{"compound": "niobium iridium silicide NbIrSi", "space_group": "F-43m", "method": "DFT (PBEsol)", "softest optical mode frequency at q = 0 (negative if unstable) [cm⁻¹]": 236.4, "Δn (n_e − n_o)": 0.000}
{"compound": "sodium beryllium arsenide Na4BeAs2", "space_group": "R-3m", "method": "DFT (PBEsol)", "softest optical mode frequency at q = 0 (negative if unstable) [cm⁻¹]": 40.60}
{"compound": "Ti3In", "space_group": "I4/mmm", "system": "+2% uniaxial strain along [001], other dimensions held", "method": "DFT-LDA", "softest optical mode frequency at q = 0 (negative if unstable) [cm⁻¹]": 124.4}
{"compound": "L12 CrPt3", "space_group": "Pm-3m", "method": "HSE06 hybrid DFT", "softest optical mode frequency at q = 0 (negative if unstable) [cm⁻¹]": 124.4}
{"compound": "Ag2CdGeSeTe3", "space_group": "Cm", "system": "+1% uniaxial strain along [100]", "method": "r2SCAN meta-GGA", "softest optical mode frequency at q = 0 (negative if unstable) [cm⁻¹]": 27.38}
{"compound": "ZrIn2Al", "space_group": "I-4m2", "method": "r2SCAN meta-GGA", "softest optical mode frequency at q = 0 (negative if unstable) [cm⁻¹]": 76.05}
{"compound": "intermetallic HfMnAu4", "space_group": "P4/mmm", "system": "at 8 GPa", "method": "HSE06 hybrid DFT", "softest optical mode frequency at q = 0 (negative if unstable) [cm⁻¹]": 68.49}
{"compound": "tantalum hafnium silicide Ta2HfSi6", "space_group": "C222", "method": "DFT (PBEsol)", "softest optical mode frequency at q = 0 (negative if unstable) [cm⁻¹]": 91.50, "EPC constant λ": 0.245, "mean free path of electrons at 300 K [nm]": 17.16}
{"compound": "Cd4SeTe3", "space_group": "Pm", "system": "-0.5% biaxial strain in the (001) plane", "method": "bond-order (force field)", "softest optical mode frequency at q = 0 (negative if unstable) [cm⁻¹]": 49.50}
{"compound": "MnNiGa", "space_group": "I4mm", "method": "r2SCAN meta-GGA", "remark": "doubtful", "softest optical mode frequency at q = 0 (negative if unstable) [cm⁻¹]": 173.1}
{"compound": "intermetallic Ti2CuAl3", "space_group": "R-3m", "system": "+1.5% biaxial strain in the (11-20) plane", "method": "HSE06 hybrid DFT", "softest optical mode frequency at q = 0 (negative if unstable) [cm⁻¹]": 114.4}
{"compound": "intermetallic Lu2CoNi3", "space_group": "R-3m", "method": "DFT (PBEsol)", "softest optical mode frequency at q = 0 (negative if unstable) [cm⁻¹]": 122.7}
{"compound": "ruthenium germanide Ru5Ge", "space_group": "P2/m", "method": "DFT (PBEsol)", "remark": "doubtful: it relaxed to a cell whose proportions differ from the given one's by over 8%", "softest optical mode frequency at q = 0 (negative if unstable) [cm⁻¹]": 62.43}
{"compound": "intermetallic Ti2W", "space_group": "I4/mmm", "system": "+3% biaxial strain in the (001) plane, other dimensions held", "method": "vdW-DF2", "softest optical mode frequency at q = 0 (negative if unstable) [cm⁻¹]": 136.7}
{"compound": "Cs2RbPF6", "space_group": "Fm-3m", "system": "on the lattice of Cs2RbAsF6", "method": "HSE12s+SOC", "softest optical mode frequency at q = 0 (negative if unstable) [cm⁻¹]": -273.3}
{"compound": "GaBAs2", "space_group": "P-4m2", "method": "r2SCAN meta-GGA", "softest optical mode frequency at q = 0 (negative if unstable) [cm⁻¹]": 123.3, "directionally averaged lattice thermal conductivity κ_L at 300 K [W m⁻¹ K⁻¹]": 57.49, "basal-plane (⊥ c) lattice thermal conductivity at T = 300 K [W m⁻¹ K⁻¹]": 61.58, "average lattice thermal conductivity of the isotopically pure crystal at 300 K [W m⁻¹ K⁻¹]": 60.98}